Calculated properties

| formula | symmetry | functional | result |
|---|---|---|---|
| Ce1 Cu2 Zn3 | P6/mmm | DFT-r2SCAN | largest site-resolved magnetic moment 0.89 μ_B; saturation magnetization 0.00 T; absolute value of the spin polarization at EF 0.00 %; energy by which FM order is favored over the best competing order -5 meV per magnetic atom |
| Ir1 La2 O6 Pd1 | Pbca | DFT-r2SCAN | largest site-resolved magnetic moment 0.45 μ_B; saturation magnetization 0.00 T; energy by which FM order is favored over the best competing order -4 meV per magnetic atom |